compound  functional  photon energy hν at the 10 per micron onset of direct absorption [eV]  absorption coefficient at 589 nm from direct transitions [per μm]  ideal solar cell efficiency η (thickness L = 0.5 μm, direct absorption) [%]
double perovskite barium indium tantalate  r2SCAN shifted to the HSE06 gap  6.25  0.00  0.0
double perovskite K₂LiScF₆  r2SCAN shifted to the HSE06 gap  9.73  0.00  0.0